Computed values

compound & space group & method & remark & result \\
\hline
ZrNi on a 4H-SiC(000$\bar{1}$) substrate & - & r2SCAN with HSE06 band edges & this method failed its lab check & Schottky barrier Φ$_{n}$ 1.79 eV; Schottky barrier Φ$_{p}$ 1.34 eV \\
Ca$_{3}$Tl$_{2}$Pb & Cmmm & DFT-r2SCAN & - & ρλ along the worst axis 17.5 ×10⁻¹⁶ Ω m² \\